Computed values

Within DFT-PBEsol, Ru5Nb2Ti3 (space group P2/m) is found to have a conventional cell volume of 146.3 Å³ and a number of atoms in the cell of 10.
ZrAg2Rb2Se4 (space group C222) was studied in DFT-PBEsol, where its conventional cell volume equals 521.3 Å³ and its number of formula units Z equals 2.
Within DFT-PBEsol, GaPd2Pt (space group P4/mmm) is found to have a conventional cell volume of 57.89 Å³ and a number of formula units Z of 1.
Y2BNBr2 (space group Cm) was studied in PBE+D3(BJ), where its conventional cell volume (Z = 2) equals 258.3 Å³.
MnSiO3 clinopyroxene was studied in HSEsol, where its conventional cell volume (Z = 8) equals 454.8 Å³ and its volume per atom equals 11.37 Å³.
Within DFT-PBEsol, Mg2Si2P3As (space group C2) is found to have a conventional cell volume of 341.3 Å³ and a number of formula units Z of 2.
CuW2Ta3 (space group P4/mmm) was studied in r²SCAN+D3(BJ)-ATM, where its conventional cell volume equals 96.68 Å³ and its number of formula units Z equals 1.
Pb3Cu3P4O16 (space group C2/c) was studied in r²SCAN+U, where its conventional cell volume (Z = 4) equals 1412 Å³.